We ran rev-vdW-DF2 on ordered Mo0.25W0.75Te2 (Imm2, No. 44) (+2% biaxial strain parallel to (010), zero out-of-plane strain) and found that its average in-plane stress (σ_xx + σ_yy)/2 (tensile > 0) is 2.924 GPa.
When rokühnite (FeCl2·2H2O) is calculated with r2SCAN+U+rVV10 and HSE06 (remark: has imaginary modes), the low-frequency dielectric constant is 7.4.
We ran HSE06 + spin-orbit coupling on holes in Al7BN8 (Cm) and found that its Seebeck coefficient at 900 K and a carrier concentration of 1e+18 cm⁻³ is 777 μV/K, its Seebeck coefficient at 900 K and a carrier concentration of 1e+19 cm⁻³ is 579 μV/K, its Seebeck coefficient at 900 K and a carrier concentration of 1e+20 cm⁻³ is 384 μV/K and its Seebeck coefficient at 900 K and a carrier concentration of 1e+21 cm⁻³ is 210 μV/K.
We ran r2SCAN+rVV10 on TlGeON (Pca21, No. 29) and found that its theoretical E_g^dir (with SOC) is 2.91 eV.
When C4H5AgN2 (P21/c) is calculated with r2SCAN+rVV10 shifted to the HSE06 gap, the refractive index at 589 nm in a direction 14° from the a axis is 1.78, the n_b(589 nm) is 1.90 and the RI at 589 nm (18° from the c axis) is 1.98.
We ran r2SCAN meta-GGA on CsK4ReO6 (C2/m, No. 12) and found that its shortest Re–O bond length is 1.90 Å, its shortest K–O bond length is 2.59 Å and its shortest Cs–O bond length is 2.84 Å.
When Ca2ZnPN (P21/m) is calculated with HSE06 hybrid DFT, the theoretical bandgap energy is 1.69 eV.
When N on Se's site in Cu2Al2SeS3 (C2) is calculated with r2SCAN with HSE06 band edges (remark: further charges may be stable), the no. of unpaired e⁻ (charge 0) is 1 and the no. of unpaired e⁻ (charge -1) is 0.00.
We ran B3LYP on Ba2ZnN2 (I4/mmm, No. 139) and found that its low-frequency dielectric constant is 32.1.
We ran r2SCAN+rVV10 on InRuI6 (C2) and found that its magnitude of C_Q(Ru) is 180 MHz and its frequency of the uppermost Ru NQR line is 54.1 MHz.
We ran r2SCAN meta-GGA on VSnSb (Fddd, No. 70) and found that its elastic tensor component C44 is 75.0 GPa, its elastic tensor component C55 is 80.9 GPa and its elastic tensor component C66 is 71.0 GPa.
We ran r2SCAN meta-GGA on Fr3NpF6 (C2/m) and found that its energy offset ΔE to the next same-spin valence band is 0.18 eV.